First-principles data

K₂NpTe₃ [C2/m]
functional: r2SCAN+rVV10
cell volume (Z = 4): 895.2 Å³

AuLaPd₂ [P4/mmm]
functional: r2SCAN+D3(BJ)-ATM+SOC
cell volume (Z = 1): 77.01 Å³

O₃TiTl₂ [Cmcm]
functional: r2SCANh
cell volume: 406.6 Å³
number of atoms in the cell: 24

BaCsHgSb [F4̄3m]
functional: r2SCAN meta-GGA
cell volume (Z = 4): 644.8 Å³
volume per atom: 40.30 Å³

InN₂Y [P4/mmm]
functional: r2SCAN meta-GGA
cell volume: 55.03 Å³
number of formula units Z: 1

Bi₂Ir₂SSe [P2₁]
functional: HSE06 hybrid DFT
cell volume: 241.5 Å³
number of formula units Z: 2

CdS₂Zn [Pmn2₁]
functional: HSE06 hybrid DFT
cell volume: 180.6 Å³
number of formula units Z: 2

CsCl-type BrCs
functional: DFT (PBE)
cell volume (Z = 1): 84.74 Å³

AsGeW [C2/m]
functional: r2SCAN meta-GGA
cell volume: 202.4 Å³
number of formula units Z: 4

La₃LuO₆ [P3m1]
functional: MACE-MPA-0 (machine-learned potential)
cell volume (Z = 1): 155.7 Å³

Ru4Ir5 [I4/mmm]
functional: PET-OMAD-S (machine-learned potential)
cell volume: 247.2 Å³
number of formula units Z: 2

Ga2Al2B2Sb3P3 [C2]
functional: MACE-MPA-0 (machine-learned potential)
cell volume: 508.6 Å³
number of atoms in the cell: 24
volume per atom: 21.19 Å³

Be₂F₁₇H₄Li₂Lu₃NNa [R3]
functional: PBE0
cell volume (hexagonal axes, 90 atoms): 1046 Å³

ordered BaZn₃.₅Cd₀.₅ [P4̄m2]
functional: r2SCAN meta-GGA
cell volume (10 atoms): 227.6 Å³

Ba₄Nb₂O₉ [P3̄m1]
functional: DFT (PBE)
cell volume (Z = 1): 259.5 Å³

Ca₂GeLi [F4̄3m]
functional: PET-OMAD-S (machine-learned potential)
cell volume (16 atoms): 366.8 Å³
volume per atom: 22.92 Å³